Simulation summary

crystal & space group & functional & result \\
\hline
Cs$_2$WOCl$_5$ & I4mm, No. 107 & MACE-MPA-0 (machine-learned potential) & unit cell volume 589.7 Å³; number of formula units Z 2 \\
TaNbGa & Fmm2, No. 42 & r2SCAN & unit cell volume (Z = 4) 204.7 Å³ \\
ZnHgCd$_2$Te$_4$ & C2, No. 5 & PET-OMat-S (machine-learned potential) & unit cell volume (16 atoms) 554.5 Å³; volume per atom 34.66 Å³ \\
Ga$_4$AsBi$_3$ & I$\bar{4}$2m, No. 121 & PET-OMAD-S (machine-learned potential) & unit cell volume 466.6 Å³; number of atoms in the cell 16 \\
PtCu & Pm$\bar{3}$m, No. 221 & AM05 & unit cell volume (Z = 1) 26.24 Å³ \\
Hf6In2N & P-3m1 & PET-OMAD-S (machine-learned potential) & unit cell volume (9 atoms) 171.0 Å³; volume per atom 19.00 Å³ \\
Fr2Li3I2Br3 & C2/m & r2SCAN & unit cell volume (Z = 2) 714.0 Å³; volume per atom 35.70 Å³ \\
Ti$_3$Mo$_{18}$Re$_6$Se$_{32}$ & R3, No. 146 & PBEsol & unit cell volume (hexagonal axes) 3567 Å³; number of formula units Z 3 \\
CrNb$_{11}$N$_6$ & Cm, No. 8 & r2SCAN & unit cell volume 477.0 Å³; number of formula units Z 2 \\
AgMgFeF$_6$ & P$\bar{3}$1c, No. 163 & HSE06 & unit cell volume 254.7 Å³; number of atoms in the cell 18; volume per atom 14.15 Å³ \\
La$_2$MnN$_2$Cl$_2$ & I4/mmm, No. 139 & PBE & unit cell volume (Z = 2) 259.8 Å³ \\
Ba$_3$Tb$_8$C$_4$Cl$_{14}$ & P$\bar{3}$, No. 147 & r2SCAN+rVV10 & unit cell volume 737.2 Å³; number of formula units Z 1 \\
MnFeSn$_4$ & I422, No. 97 & PET-OMat-S (machine-learned potential) & unit cell volume (12 atoms) 233.2 Å³; volume per atom 19.44 Å³ \\
1T-RhTe2 & P-3m1 & LDA & unit cell volume (Z = 1) 68.56 Å³ \\
NiAlTeO$_6$ & P4$_2$nm, No. 102 & r2SCAN+U & unit cell volume (18 atoms) 178.7 Å³ \\
Cd2Mg2SSe3 & Cm & PBEsol & unit cell volume 420.6 Å³; number of formula units Z 2 \\
CdSn$_5$Se$_6$ & Cmm2, No. 35 & rVV10 & unit cell volume (Z = 2) 693.2 Å³ \\
BaNd$_2$CuO$_5$ & P4/mbm, No. 127 & r2SCAN+U & unit cell volume (Z = 2) 263.3 Å³ \\
Rb$_2$K$_2$Bi$_2$Si$_2$O$_7$(CO$_3$)$_2$ & C2, No. 5 & r2SCAN & unit cell volume 699.7 Å³; number of formula units Z 2 \\
Ga2SeS & P2/m & r2SCAN+D3(BJ) & unit cell volume (8 atoms) 184.5 Å³; volume per atom 23.06 Å³ \\
Lu2Mo2C3 & C2/m & SevenNet-l3i5 (machine-learned potential) & unit cell volume 198.7 Å³; number of formula units Z 2 \\
CeIr$_3$Si$_2$ & Imma, No. 74 & r2SCAN & unit cell volume 393.1 Å³; number of atoms in the cell 24 \\
V$_5$S$_8$ & C2/m, No. 12 & r2SCAN & unit cell volume 452.1 Å³; number of formula units Z 2 \\
Cu$_5$InP & P4/mmm, No. 123 & r2SCAN & unit cell volume 95.69 Å³; number of atoms in the cell 7 \\